crystal  symmetry  system  method  remark  result
GaBNAs  P-6m2  -  MS-PBEl  doubtful: the gap is so narrow that the bands may be inverted  hole mass (harmonic mean over directions) 0.183 m_e
ClHSeTi  R3m, No. 160  -  r2SCAN+rVV10  -  hole mass (in the ab plane) 0.74 m_e; hole mass (along c) 1.5 m_e
InSe₂  C2/m, No. 12  mobile holes (h⁺)  HSE06 + spin-orbit coupling  -  Seebeck coefficient at 900 K (doping 1e+18 per cm³) 506 μV/K; Seebeck coefficient at 900 K (doping 1e+19 per cm³) 464 μV/K; Seebeck coefficient at 900 K (doping 1e+20 per cm³) 271 μV/K; Seebeck coefficient at 900 K (doping 1e+21 per cm³) 107 μV/K
(111)-oriented Co₂SiV surface  Fm-3m, No. 225  outermost layer a half layer of Si, subsurface Co  r²SCAN  -  work function 4.84 eV
Cs2MnF6  Fm-3m  -  r2SCAN+U  -  effective density of valence states at 300 K 5.2e+20 per cm³; distance to the next valence band of its spin 0.00 eV; distance to the valence top of the other spin 0.42 eV
Au₂Mg₅  Ibam, No. 72  -  r²SCAN  -  elastic constant (C44) 11.3 GPa; elastic constant (C55) 25.8 GPa; elastic constant (C66) 42.0 GPa
RaGeN2  Cmce  -  r2SCAN shifted to the HSE06 gap  -  refractive index at long wavelengths 2.27; electronic permittivity 5.14; refractive index at 589 nm 2.35; birefringence at long wavelengths 0.015; birefringence at 589 nm 0.025; Abbe number 21
Al₂BaZn₃  Cmcm, No. 63  -  r²SCAN  -  mean Bader charge (Ba) 1.16 e; mean Bader charge (Zn) -0.82 e; mean Bader charge (Al) 0.65 e
ilmenite-type zinc metatitanate  -  Re_{Zn} defect, 1 out of 8  LC-ωPBE  -  calculated gap between filled and empty levels 0.000 eV; net spin moment of the cell 1 μB; largest spin moment on one atom 2.083 μB
Sr₂ZnN₂ (001) [I4/mmm] covered by Au (111) [Fm-3m], fit 3  -  -  r2SCAN+rVV10  -  shortest distance across 3.13 Å; interface dipole 3.37 eV
B₂KMoO₆  R-3, No. 148  -  HSE  -  calculated least direct gap 1.87 eV
ZrTi3N2  Imma  at 4 GPa  r²SCAN  -  lowest optical phonon at the zone centre (negative if imaginary) 66.13 cm⁻¹